DFT results

We ran DFT (r2SCAN) on Ag2GeTeO6 in No. 163 (at a temperature of 600 K) and found that its median heat-carrier speed in the least thermally conductive direction is 2.6 km/s and its τ_median of heat carriers along the axis of smallest κ is 1.5 ps. When La2AlP3 in C2/c is calculated with DFT (r2SCAN), the hull distance is 95 meV atom⁻¹, the cohesive energy (E_coh) is 4.97 eV/atom and the ρ_calc is 4.51 g/cm³. We ran r2SCAN+U, scaled to measurement on zinc silicofluoride in No. 148 and found that its Eem(Mn²⁺) from r²SCAN+U is 2.23 eV. When BaLaCuTe3 in P21/m is calculated with r2SCAN+rVV10 shifted to the HSE06 gap, the refractive index at 589 nm in a direction 36° from the a axis is 2.98, the refractive index at 589 nm for light polarized along b is 3.16 and the principal refractive index at 589 nm (axis inclined 49° to c) is 3.24.